compound, space group, case, functional, result
monoclinic La3Au2O, "C2/c, no. 15", -, DFT-r2SCAN, "plasma frequency 2.33 eV; square root of the mean-square Fermi velocity 2.78 ×10⁵ m/s; product of resistivity and mean free path 27.0 ×10⁻¹⁶ Ω m²; smallest intraband plasma frequency 2.07 eV; ωp,max 2.55 eV; figure of merit ρλ along the optimal transport axis 23.2 ×10⁻¹⁶ Ω m²"
S, Pa-3, (201) surface, r2SCAN+D4, γ_surf 0.15 J/m^2
brownmillerite (tetracalcium aluminoferrite), -, -, r2SCAN+U, lattice vibrational free energy at 50 K 67 meV/atom; lattice vibrational free energy at 100 K 66 meV/atom; lattice vibrational free energy at 200 K 58 meV/atom; lattice vibrational free energy at 298 K 42 meV/atom; lattice vibrational free energy at 600 K -42 meV/atom; lattice vibrational free energy at 1000 K -209 meV/atom
monoclinic BaAu2GeSe2S2, "C2, no. 5", -, r2SCAN+rVV10, closest Ge–S contact distance 2.25 Å; closest Au–S contact distance 2.32 Å; closest Ge–Se contact distance 2.37 Å; closest Ba–S contact distance 3.30 Å